{"compound": "La2H5 (lanthanum hydride)", "space_group": "I41/amd", "method": "DFT (r2SCAN)", "plasma energy [eV]": 2.30, "r.m.s. Fermi speed [×10⁵ m/s]": 3.90, "bulk resistivity × electron mean free path [×10⁻¹⁶ Ω m²]": 39.5, "min. plasma freq. [eV]": 1.85, "maximum plasma frequency [eV]": 3.00, "electrical resistivity times electron mean free path (ρ·λ) for transport along the best axis [×10⁻¹⁶ Ω m²]": 27.6}